Simulation summary

Ru<sub>2</sub>FeAl (Fm-3m); r²SCAN+rVV10; theoretical density 9.11 g/cm3; signed distance to the hull of all other phases (positive above) -8 meV per atom; cohesive energy per atom 5.89 eV atom⁻¹; Fermi-level density of states 0.56 per eV per atom
Ba<sub>2</sub>SrTi<sub>3</sub>O<sub>9</sub> (Pmm2); HSE06 hybrid DFT; calculated minimum vertical band gap 3.764 eV
Li<sub>2</sub>SiF<sub>6</sub> (P-31m); HSE06 hybrid DFT; calculated smallest direct gap 11.16 eV; theoretical density 3.13 g/cm3; signed distance to the hull of all other phases (positive above) 40 meV per atom [observed: Li2SiF6 (trigonal, P321): density 2.914 g/cm³ (X-ray density)]
cubic ZnSe, uniaxial strain ε = -2% along [001]; GGA-PBEsol; hole effective mass m<sub>h</sub>* harmonically averaged over directions 0.214 m0; strain energy per atom 1.419 meV per atom; uniaxial stress (+ tensile, − compressive) -0.943 GPa [observed: unstrained ZnSe (zincblende, F-43m): hole mass 0.6 m_e]